| crystal | space group | method | volume [Å³ per atom] |
|---|---|---|---|
| Ba2Ca2Au4As3P | Cm | DFT (r2SCAN) | 24.4 |